## iron(II) aluminate [Fd3̄m]
PBE0 results
remark: in its own antiferromagnetic order
total magnetic moment per formula unit: 0.00 μB

## ClHOZn [Pbca]
r²SCAN results
total magnetic moment per formula unit: 0.00 μB

## BrCd₈Cu₁₆MoSe₇Sn₇Te₂₄ [Cm]
r2SCAN+rVV10 results
remark: the magnetic order is undecided
total magnetic moment per formula unit: 2.94 μB

## Mg2SiO4 [Imma]
r²SCAN results
total magnetic moment per formula unit: 0.00 μB

## AgBiK₁₄O₂₀P₄ [P1]
r²SCAN results
total magnetic moment per formula unit: 0.00 μB

## calcium zirconium borate [R3̄]
r²SCAN results
total magnetic moment per formula unit: 0.00 μB

## PtNi2 [Cmcm]
r2SCAN+rVV10 results
total magnetic moment per formula unit: 1.96 μB

## Be₆Mg₆P₂₄PbSn₁₁ [C2]
r2SCANh results
total magnetic moment per formula unit: 0.00 μB